Q: What does r2SCAN give for Os2TiAl (Fm-3m, no. 225)?
A: The inverse absorption coefficient α⁻¹ at 30.4 nm from time-dependent density functional theory is 11.6 nm, the inverse absorption coefficient α⁻¹ at 58.4 nm from time-dependent density functional theory is 7.2 nm, the R(30.4 nm) from TDDFT is 1.57 % and the R(58.4 nm) from TDDFT is 20.3 %.